Computed values

## Ag2MgGeS4 (I-42m)
ensemble Monte Carlo (on r²SCAN's valleys corrected by HSE06) results
maximum electron drift velocity: 1.50 10⁷ cm/s
electron v_avg from x = 0 to 50 nm under an applied field of 100 kV/cm: 1.74 10⁷ cm/s
v_drift (electrons, F = 100 kV/cm): 1.45 10⁷ cm/s